First-principles data

We ran PBEsol on ordered Mg$_{0.25}$Zn$_{0.75}$F$_{2}$ in Immm, No. 71 and found that its average distance from Zn to its 6 nearest neighbors is 2.038 Å.